formula	space group	system	theory	result
ZrO2	Pca21	Sn on Zr's site	HSE	E(0/2-) - E_VBM 4.33 eV; E_CBM - E(0/2-) 1.18 eV
Na2BeSiO4	P2_1/c	F replacing O (FO), site multiplicity 4, Wyckoff letter e, coordinates 0.06 0.24 0.38	HSE	E(1+/1-) - E_VBM 5.60 eV; E_CBM - E(1+/1-) 0.93 eV